DFT results

[r2SCAN] tetragonal Al3Pt4Ca2Ge (space group P-4m2): cell volume V = 186.5 Å³, number of formula units Z = 1
[r2SCAN] Zr2V3Mn (space group R-3m): cell volume V (hexagonal axes, Z = 3) = 285.3 Å³
[LDA] half-Heusler PbAuY: cell volume V (12 atoms) = 296.2 Å³
[SOGGA] tetragonal BiAgNi6 (space group P4/mmm): cell volume V (Z = 1) = 99.99 Å³
[PBEsol] rock-salt AgCl: cell volume V = 161.4 Å³, number of formula units Z = 4
[PET-OMat-S (machine-learned potential)] MgBiVO5 (space group P21/c): cell volume V = 466.9 Å³, number of atoms in the cell = 32
[HSE06+D3] monoclinic YSbSe3 (space group P21/m): cell volume V (Z = 2) = 267.0 Å³
[PBEsol] Na2TcF6 (space group P-3m1): cell volume V (Z = 1) = 112.8 Å³, volume per atom = 12.54 Å³
[PBEsol] GeZr2O6 (space group Cm): cell volume V (18 atoms) = 224.1 Å³, volume per atom = 12.45 Å³
[PBE] Pb3S2Se (space group Imm2): cell volume V (Z = 2) = 338.0 Å³, volume per atom = 28.17 Å³
[r2SCAN] orthorhombic Al3Co (space group Pnma): cell volume V = 224.5 Å³, number of formula units Z = 4, volume per atom = 14.03 Å³
[r2SCAN] tetragonal Pt4TaMg2Si3 (space group P-4m2): cell volume V (Z = 1) = 168.9 Å³
[r2SCAN] Sc3NiGa2Al3 (space group P-62m): cell volume V = 153.0 Å³, number of formula units Z = 1
[SevenNet-l3i5 (machine-learned potential)] tetragonal ZrVCN (space group I41md): cell volume V (Z = 4) = 174.5 Å³
[r2SCAN] NiGaSn (space group I4/mmm): cell volume V (12 atoms) = 209.9 Å³, volume per atom = 17.49 Å³
[revPBE] wurtzite BiGa (space group P63mc): cell volume V (Z = 2) = 140.3 Å³
[r2SCAN] monoclinic Sm2Si2O7 (space group P21/c): cell volume V (44 atoms) = 528.9 Å³, volume per atom = 12.02 Å³
[r2SCAN] Ba4CuO4 (space group P4/nmm): cell volume V (18 atoms) = 372.4 Å³
[vdW-DF-cx] Sn2BiTaO6 (space group R-3): cell volume V (hexagonal axes) = 439.2 Å³, number of formula units Z = 3
[PET-OMAD-S (machine-learned potential)] orthorhombic InAuMg2S4 (space group Fmm2): cell volume V (32 atoms) = 734.2 Å³, volume per atom = 22.94 Å³
[r2SCAN+rVV10] orthorhombic CsGeI3 (space group Amm2): cell volume V = 417.9 Å³, number of atoms in the cell = 10, volume per atom = 41.79 Å³
[HSE06+D3(BJ)] C12H4I4O2S4 (space group P-1): cell volume V = 432.4 Å³, number of atoms in the cell = 26
[HSE06] monoclinic FeMnB8 (space group P2/m): cell volume V (10 atoms) = 70.59 Å³
[vdW-DF-cx] tetragonal ZnRh2Mo (space group P4/mmm): cell volume V = 55.54 Å³, number of atoms in the cell = 4